Calculated properties

Within r2SCAN+U and HSE06, ZnGaCrO4 [#74] is found to have a wavenumber of the most intense infrared band of 480 1/cm, an IR intensity of the most intense mode of 743 km/mol, a sum of IR intensities of 4337 km/mol and a highest infrared-active longitudinal optical mode frequency of 708 1/cm. NdScO3 [Pnma] was studied in r2SCAN (remark: 4f levels left out), where its E_above_hull equals 0.0 meV/atom and its mass density equals 6.07 g/cm3. Measurements on NdScO3 (Pnma) find a density of 6.122 g/cm³ (perovskite, from unit-cell volume).